Calculated properties

[PBE] UAl3 [Pm-3m]: volume of the conventional unit cell = 78.00 Å³, number of formula units Z = 1